First-principles data

Calculations on Bi3O4Cl in C2/c with BLYP yield a cell volume V of 685.1 Å³ and a number of atoms in the cell of 32. With Stillinger-Weber (force field), we obtain for mercury telluride (HgTe) in No. 216 a unit cell volume (8 atoms) of 269.6 Å³.